Simulation summary

crystal  space group  functional  remark  enthalpy of formation [eV/atom]
BrLaS  Pnma, no. 62  DFT-r2SCAN  -  -2.43
ClINbS2  Cm, no. 8  r2SCAN+rVV10  -  -0.88
Ba2RbS4Y  R-3m, no. 166  DFT-r2SCAN  -  -2.12
MnSi6Ta2  C222, no. 21  DFT-PBE  -  -0.36
Ge2Na2NiRh  P-4m2, no. 115  DFT-PBEsol  -  -0.31
LuO8RbW2  Pccm, no. 49  r2SCANh  -  -2.71
HgITl  P4/nmm, no. 129  DFT-HSE06  -  -0.39
ThCr2Si2-type Ir2Si2Tb  -  DFT-r2SCAN  -  -1.19
InCu3O2  R-3m  DFT (LDA)  doubtful: it includes the strain energy of another functional's geometry  -0.49
Al5GeNa  Amm2, no. 38  r2SCAN+rVV10  -  0.00
IrMoPtW  Pmm2, no. 25  DFT-PBE  -  -0.31
I4Ir2Te  P-1, no. 2  r2SCAN+D4  -  -0.20
K2LaNpO6  Fm-3m, no. 225  DFT-r2SCAN  -  -2.82
CaMg2Mn6P6  P-3m1, no. 164  r2SCAN+rVV10  -  -0.68
RhRuZr4  I422, no. 97  DFT-r2SCAN  -  -0.49
Na3NbO4  P-43m, no. 215  DFT-r2SCAN  -  -2.36